Al2GeSe (space group No. 122), germanium-on-selenium antisite defect; DD-RSH-CAM; trap level Et − Ev (0/-) 0.73 eV; trap depth Ec − Et (0/-) 1.16 eV; trap level Et − Ev (-/2-) 1.11 eV; trap depth Ec − Et (-/2-) 0.78 eV
Ag2CdSnS4 (space group No. 121), cadmium-on-silver antisite defect; HSE06 hybrid DFT (remark: further charges may be stable); trap level Et − Ev (+/0) 1.29 eV; trap depth Ec − Et (+/0) 0.02 eV